First-principles data

Within MGGAC, Li2CrBr4 (C2/m) (+1.6% biaxial strain in the (010) plane) is found to have a largest single-site spin moment (m_max) of 3.800 μB.
Within r²SCAN, a-Co-B-P (23 at.% B and 11 at.% P, balance Co) (remark: a learned potential made the glass) is found to have a mass density of 7.75 g/cc.
C₂₈H₃₂MnN₁₀O₈ (#2) was studied in r2SCAN+SOC, where its magnetic anisotropy energy (MAE) equals 0.014 meV per magnetic atom and its spin part of the magnetisation equals 0.08 T.
Within r2SCAN with HSE06 band edges, V_H in Cs4 H10 Mg3 (#64) (8f lattice site located at 0, 0.26, 0.35) is found to have a ZPL for capture of a valence-band hole (initial charge state 0) of 2.73 eV, a relaxation energy E_rel (hole capture, initial charge 0) of 0.82 eV, an average phonon energy ⟨ħω⟩ for hole trapping at a defect of charge 0 of 89 meV, a classical barrier for nonradiative hole capture in charge state 0 of 1.13 eV, a vertical emission energy for radiative hole capture by the 0 state of 1.92 eV and an emission FWHM at 300 K for hole capture in charge state 0 of 0.66 eV.